Computed values

β-HgS (space group #216) | vdW-DF3-opt1 | unit-cell volume: 207.1 Å³ | number of formula units Z: 4
Ge (space group P43212) | LDA | conventional cell volume: 242.2 Å³ | number of atoms in the cell: 12 | volume per atom: 20.18 Å³
Sc2Ni2Al (space group #15) | r2SCAN | volume of the unit cell (20 atoms): 320.8 Å³
RuCuAl2 (space group #225) | MS-B86bl | cell volume V: 210.9 Å³ | number of formula units Z: 4
Bi2Sn2O5 (space group #4) | r2SCAN+rVV10 | conventional cell volume (72 atoms): 1196 Å³
ScLuAl2O6 (space group P-3m1) | PBE | volume of the conventional unit cell (Z = 1): 109.2 Å³
Cs2Mo3O10 (space group C2/c) | r2SCAN | volume of the conventional unit cell: 1172 Å³ | number of atoms in the cell: 60
Gd2Ti3Ge4 (space group Pnma) | r2SCAN | unit cell volume (36 atoms): 685.8 Å³
CClN (space group #160) | HSE06+D3 | volume of the conventional unit cell (hexagonal axes): 191.9 Å³ | number of formula units Z: 3
Pd4Cu2InGa (space group #139) | LAK | unit-cell volume: 250.1 Å³ | number of atoms in the cell: 16
ordered VMo0.75W0.25 (space group #69) | SevenNet-0 (machine-learned potential) (remark: doubtful: it relaxed to a cell whose proportions differ from the given one's by over 8%) | volume of the conventional unit cell (32 atoms): 469.6 Å³ | volume per atom: 14.68 Å³
LiLa2FeO6 (space group #148) | r2SCAN+U | volume of the conventional unit cell (hexagonal axes, Z = 3): 338.4 Å³
BiSb3S6 (space group Cm) | rev-vdW-DF2 | unit-cell volume (20 atoms): 494.9 Å³
Mg2CdZnO4 (space group P4mm) | SevenNet-l3i5 (machine-learned potential) | unit cell volume: 88.41 Å³ | number of formula units Z: 1
ZnSnO3 (space group #160) | r2SCAN+D3(BJ) | unit-cell volume (hexagonal axes): 184.4 Å³ | number of atoms in the cell: 15
GaP (space group P42/mnm) | PET-OMAD-S (machine-learned potential) | volume of the unit cell: 169.4 Å³ | number of atoms in the cell: 8 | volume per atom: 21.18 Å³